Simulation summary

RhPdP in Pnma, #62 / r2SCAN / D(EF): 0.18 per eV per atom
Ca2ZrSi4O12 in P2_1/m, #11, p-type conduction / HSE06 with spin–orbit coupling / highest power factor normalised by the relaxation time at 300 K: 8.1 ×10¹⁰ W/(m K² s) / highest power factor normalised by the relaxation time at 600 K: 11 ×10¹⁰ W/(m K² s) / highest power factor normalised by the relaxation time at 900 K: 12 ×10¹⁰ W/(m K² s)
Na2Ba3Pd in Cmmm, #65 / r2SCAN / electric field gradient Vzz at Na: 0.08 ×10²¹ V/m² / asymmetry parameter of the electric field gradient at Na: 0.91 / Na quadrupolar coupling magnitude: 0.192 MHz / highest-frequency Na NQR line: 0.108 MHz
In3Al2SbTe6 in C2/m / r2SCAN / average volume per atom: 30 Å^3/atom